First-principles data

r2SCAN predicts that V2O3 in Ia-3 has a formation energy per atom of -2.63 eV atom⁻¹. When V2O3 (hexagonal, R-3c) is measured, the formation enthalpy is -1218.8 kJ/mol, or -2.5264 eV/atom (298 K).
r2SCAN predicts that Al₈Ag₂Cu₃ in #65 has a formation energy per atom of -0.09 eV atom⁻¹.
r2SCAN gives BaRhZn2 in R3m a formation energy per atom of -0.38 eV atom⁻¹.
HSE06 predicts that MgSnSe2 in P4/mmm (remark: doubtful: it includes the strain energy of another functional's geometry) has a formation energy per atom of -0.81 eV atom⁻¹.